Within r²SCAN, Cu2CdSnSe3S (Cm, #8) is found to have a shear modulus G of 23 GPa and a Young's modulus of 61 GPa.
FeTi3Sn2(PO4)6 (P1, #1) was studied in r2SCAN+U, where its shear modulus G equals 38.6 GPa, its Young's modulus equals 92.3 GPa, its Poisson ratio equals 0.20, its density equals 3.54 g cm⁻³, its inverse volume compressibility equals 48.7 GPa and its A^U equals 0.32.